Calculated properties

ordered In0.5Ga0.5N [#122] was studied in strained cells' stresses (r2SCAN), where its longitudinal modulus C_L as entered in AMSET equals 271 GPa. Within strained cells' stresses (r2SCAN), InS [P63/mmc] (temperature: 900, bands: hse06, carriers: holes, doping: 19) is found to have a longitudinal modulus C_L as entered in AMSET of 40 GPa. cubic Mg2Si was studied in strained cells' stresses (r2SCAN), where its longitudinal modulus C_L as entered in AMSET equals 128 GPa. Br2 Na1 O4 Sb3 [#38] was studied in strained cells' stresses (r2SCAN+rVV10), where its longitudinal modulus C_L as entered in AMSET equals 101 GPa. Within strained cells' stresses (r2SCAN+rVV10), As2 Ba4 Pd1 [#122] (temperature: 600, bands: hse06, carriers: electrons, doping: 19) is found to have a longitudinal modulus C_L as entered in AMSET of 57 GPa. Mo3 Se4 Te2 [#15] (temperature: 900, bands: hse06, carriers: electrons, doping: 19) was studied in strained cells' stresses (r2SCAN+rVV10), where its longitudinal modulus C_L as entered in AMSET equals 85 GPa.